Crystal; Space group; Method; Result
Ta2HfC3; No. 63; LDA; unit cell volume (24 atoms) 266.1 Å³
Ga3AuSc4; No. 123; PBEsol; unit cell volume (8 atoms) 147.0 Å³